Q: What does r2SCAN+rVV10 give for R-3m Ba2PCl(10-11) on Pnma Cs2S(001)?
A: The interfacial work of separation is 0.54 J/m², the minimum interfacial distance is 3.07 Å and the interfacial dipole is 0.88 eV.

Q: What does DFT (r2SCAN) give for KNaRhF6 in P312?
A: The energy above the convex hull is 21 meV/atom, the atomisation energy per atom is 3.80 eV atom⁻¹ and the mass per unit volume is 3.07 g/cc.

Task: estimate the DFT (r2SCAN) result for the 237Np Mössbauer spectrum of Li4MnNp3Se8 in R-3m, rhombohedral.
Answer: Np isomer shift δ (vs. NpAl2) 13 mm/s

Q: What does DFT (r2SCAN) give for MoPt2Si3 in Pmc21, orthorhombic?
A: The formation energy per atom is -0.65 eV atom⁻¹.

Q: What does DFT (r2SCAN) give for Ca2Ir2ZnSn3 in Cm, monoclinic?
A: The L* (CIELAB colour) is 73, the a* (CIELAB colour) is 1, the color parameter b* is 4 and the CIELAB chroma is 4.

Q: What does hybrid DFT (HSE06) give for LiBa2TiO6 in Fm-3m?
A: The D(E) averaged from about 0.2 eV below to about 0.2 eV above E_F is 0.408 states/eV per atom, the degree of spin polarisation around E_F is -100 % and the largest on-site spin moment is 0.534 Bohr magnetons.

Task: estimate the DFT (r2SCAN) result for the Ga 2p core level of CuGa3P2Se2 in P-4m2, tetragonal (reference: gallium, in space group 64).
Answer: electron binding energy with the valence band edge E_v taken as zero 1117.41 eV, binding energy shift ΔE_B 1.01 eV, initial-state CLS 0.33 eV and final-state screening contribution to the chemical shift 0.69 eV

Task: estimate the r2SCAN+rVV10 result for C10H18N2O2 in P-1, triclinic.
Answer: average net Bader charge per C atom 0.14 e, average net Bader charge per H atom 0.09 e, average net Bader charge per O atom -0.79 e and average net Bader charge per N atom -0.73 e

Q: What does DFT (r2SCAN) give for ScIr2PdB in P4/mmm, tetragonal?
A: The Sc-3d N(E_F) per eV per Sc atom is 0.039, the Ir-5d N(E_F) per eV per Ir atom is 0.10, the Pd-4d N(E_F) per eV per Pd atom is 0.17 and the B-2p N(E_F) per eV per B atom is 0.086.

Q: What does DFT (r2SCAN) give for V6Cr5Ir in Immm?
A: The absolute local spin moment on V including SOC is 1.01 Bohr magnetons, the absolute local spin moment on Ir including SOC is 0.24 Bohr magnetons and the total m_s (with SOC) is 1.99 μB per formula unit.

Q: What does hybrid DFT (HSE06) give for Pd5Bi2Sb2 in C2/m, monoclinic?
A: The calculated band gap in the presence of spin-orbit coupling is 0.00 eV.

Task: estimate the hybrid DFT (HSE06) result for Mn at the In position (Mn_In) in YInO3 in P63cm, hexagonal (remark: further charges may be stable).
Answer: photoluminescence linewidth at 300 K for recombination of a conduction-band electron with the defect in charge state +1 0.74 eV